| Formula | Symmetry | System | Functional | Result |
|---|---|---|---|---|
| Hf-terminated SrHfO$_3$ (101)/V (110) interface | - | - | r²SCAN+rVV10 with HSE06 band edges | φ$_{Bn}$ 1.66 eV |
| Y2Ni4AlSi3 | P-4m2 | +0.8% biaxial strain in the (001) plane | PBEsol | average volume per atom 14.9 Å³ per atom |
| K$_2$GeF$_4$ | #63 | - | r²SCAN | energy above hull (E$_{hull}$) 82 meV/atom; cohesive energy (E$_{coh}$) 3.98 eV/atom; crystallographic density D$_x$ 2.87 g cm⁻³ |
| Zn$_3$BeS$_4$ | #121 | - | r²SCAN | density of states effective mass for electrons 0.25 m_0; effective DOS N$_c$ (T = 300 K) 3e+18 per cm³; splitting between the lowest and second-lowest conduction bands 0.23 eV; m$_h$* 0.77 m_0; m$_{dh}$* 1.7 m_0; effective valence band density of states (300 K) 5.6e+19 per cm³ |
| NiPt(BO$_3$)$_2$ | #148 | - | r²SCAN+U | average Ni Bader charge 1.43 e; average Pt Bader charge 1.73 e; average B Bader charge 2.42 e; average O Bader charge -1.33 e |
| CaMnPH | P4/nmm | - | r²SCAN | VB1–VB2 splitting in the spin channel of the VBM 0.00 eV |
| Fe$_5$CoPt$_4$ | #47 | - | optB88-vdW | net spin moment 1.69 Bohr magnetons per atom |
| Mo$_3$MnGa$_2$C$_2$ | #156 | neutral interstitial N (N$_{i}$), simulation box of 32 atoms | r²SCAN | D(E) averaged from about 0.4 eV below to about 0.4 eV above E$_F$ 0.481 states/eV per atom; degree of spin polarisation around E$_F$ -7.09 %; total spin moment per cell 9.171 μ_B; maximum site-projected spin moment 2.941 μ_B |
| BiGaSe$_3$ | #40 | electrons | r²SCAN+SOC | maximum PF/τ at 300 K 6.1 ×10¹⁰ W/(m K² s); maximum PF/τ at 600 K 15 ×10¹⁰ W/(m K² s); maximum PF/τ at 900 K 22 ×10¹⁰ W/(m K² s) |
| Pd$_3$PtSi$_4$ | #6 | - | r²SCAN | elastic stiffness constant C$_{46}$ -2.2 GPa |
| CoNiCuSn$_2$ | #156 | - | HSE06 | D(E) averaged from about 0.2 eV below to about 0.2 eV above E$_F$ 0.379 states/eV per atom |
| Sr$_2$CuOsO$_6$ | #87 | - | r²SCAN+U | absolute value of the nuclear quadrupole coupling constant of copper 92.1 MHz; max. NQR freq. (Cu) 46.0 MHz |
| BaTlAs | #156 | (11$\bar{2}$0) surface, 6.9 Å thick | PBEsol | calculated band gap 0.55 eV |
| UWB$_4$ | #65 | - | r²SCAN | one-dimensional r.m.s. amplitude of vibration of uranium atoms at 0 K 0.024 Å; one-dimensional r.m.s. amplitude of vibration of tungsten atoms at 0 K 0.025 Å; one-dimensional r.m.s. amplitude of vibration of boron atoms at 0 K 0.053 Å |
| La$_2$Ni$_2$Se | #166 | (01$\bar{1}$5) surface | r²SCAN | E$_{ad}$ (intact N$_2$, r2SCAN) -0.86 eV |
| ZrNiAl-type GdPdAl | - | - | r²SCAN | ħω_p (intraband, unscreened) 3.53 eV; lowest of the three principal unscreened plasma energies 2.88 eV; lowest bulk plasmon energy 13.93 eV; localized surface plasmon resonance quality factor −ε$_1$/ε$_2$ at 633 nm 0.16; total solar absorptance of an opaque surface 42 %; visible light transmittance of a 10 nm film 30 % |
| In5AlSb4As2 | P3m1 | - | PBEsol | calculated band gap 0.00 eV |
| Zr$_2$Si/Si (110) metal-semiconductor junction | - | - | r²SCAN | interfacial energy γ 0.820 J/m² |
| KTl$_2$BiCl$_6$ | #146 | - | r²SCAN+rVV10 | energy above hull (E$_{hull}$) 50 meV/atom; cohesive energy (E$_{coh}$) 3.04 eV/atom; crystallographic density D$_x$ 4.49 g cm⁻³; formation energy E$_f$ calculated with spin–orbit coupling (SOC) -1.355 eV/atom |
| Hf$_3$CSe$_3$ | #11 | - | HSE06 | calculated band gap 0.00 eV |
| Rb$_2$PaBr$_4$Cl$_2$ | #12 | - | r²SCAN+rVV10 | energy above hull (E$_{hull}$) 0.0 meV/atom; cohesive energy (E$_{coh}$) 3.95 eV/atom; crystallographic density D$_x$ 4.33 g cm⁻³; formation energy E$_f$ calculated with spin–orbit coupling (SOC) -2.050 eV/atom |
| Sc$_5$AgGa$_4$ | #123 | - | r²SCAN | EFG V$_{zz}$ (Ag) 0.91 ×10²¹ V/m²; Ag quadrupolar asymmetry parameter η$_Q$ 0.00 |
| Al$_5$Sb$_3$Te$_3$ | #25 | - | r²SCAN+rVV10 | formation energy -0.36 eV/atom |
| Sc$_2$NiGe | #11 | - | r²SCAN | formation energy -0.74 eV/atom |